Q: What does r2SCAN give for LaNiCuAl (R3m)?
A: The states at the Fermi level is 0.65 per eV per atom.

Q: What does r2SCAN give for cubic PdNi2S4 (Fd-3m)?
A: The states at the Fermi level is 0.45 per eV per atom.

Task: estimate the r2SCAN result for rhombohedral Ga5Sr6N (R-3c).
Answer: states at the Fermi level 0.59 per eV per atom

Q: What does r2SCAN give for filled skutterudite Fe4CeSb12?
A: The states at the Fermi level is 0.22 per eV per atom.

Task: estimate the r2SCAN result for Sr2Rh3Ge5 (Ibam).
Answer: states at the Fermi level 0.43 per eV per atom

Q: What does r2SCAN give for tetragonal Bi3Sc4Ca2O2 (I4/mmm)?
A: The states at the Fermi level is 0.33 per eV per atom.

Q: What does r2SCAN give for Tm5Pt3 (P63/mcm)?
A: The states at the Fermi level is 0.80 per eV per atom.

Task: estimate the r2SCAN result for rhombohedral Al4PtNiCo2 (R-3m).
Answer: states at the Fermi level 0.21 per eV per atom